At the GGA-PBE level, tantalum diselenide (space group Imm2) shows a cell volume of 261.0 Å³ and a number of formula units Z of 4.
At the r2SCAN meta-GGA level, rubidium metaphosphate (space group P2_1/c) shows a cell volume of 717.2 Å³ and a number of atoms in the cell of 40.